DFT results

[DFT-LDA] Al3 Ga1 Mn4 Nb4 Ni4 (P-43m): volume of the unit cell = 203.9 Å³, number of formula units Z = 1, volume per atom = 12.74 Å³
[rVV10] Al6 Be1 O10 (P21/c): volume of the unit cell = 1224 Å³, number of formula units Z = 8, volume per atom = 9.000 Å³
[r2SCAN meta-GGA] Co19 Ir1 Y4 (Amm2): volume of the unit cell (Z = 2) = 675.8 Å³
[DFT (PBEsol)] Cu1 Pt1 (Pm-3m): volume of the unit cell = 26.38 Å³, number of atoms in the cell = 2
[r2SCAN meta-GGA] Pd2Se (Pnma): volume of the unit cell = 399.4 Å³, number of formula units Z = 8
[PET-OMAD-S+D3(BJ) (machine-learned potential)] Mg2SnSiN4 (Pm): volume of the unit cell = 96.45 Å³, number of atoms in the cell = 8
[HISS] In2AlN2As (P3m1): volume of the unit cell = 204.6 Å³, number of formula units Z = 2
[DFT-LDA] In1 N2 Sc1 (R-3m): volume of the unit cell (hexagonal axes) = 138.4 Å³, number of formula units Z = 3
[r2SCAN+U+rVV10] Cl8 Li1 Mn2 Tl3 (P-3m1): volume of the unit cell (14 atoms) = 379.7 Å³
[rVV10] Br1 N1 Os1 (P-6m2): volume of the unit cell (Z = 2) = 92.16 Å³
[r2SCAN+rVV10] Cu1 Ti5 (Cmmm): volume of the unit cell (Z = 2) = 191.5 Å³
[vdW-DF3-opt2] Cd2 S1 Se1 (I-42d): volume of the unit cell = 434.8 Å³, number of formula units Z = 4, volume per atom = 27.17 Å³